Computed values

r2SCAN predicts that tetragonal Ba2Ag4ZnIn3 [P-4m2] has a quadrupole coupling size (Zn) of 13.2 MHz and a highest NQR line (Zn) of 3.97 MHz. HSE06 predicts that tetragonal Ta2VNi [P4/mmm] has an energy of formation of -0.1 eV/atom. r2SCAN+U predicts that CaVP4O12 [C2/c] has an isochoric specific heat at 298 K of 0.698 J/(g K). r2SCAN+U+rVV10 gives trigonal RbSrVBr6 [P-31c] a net moment of 0.2 μB/atom.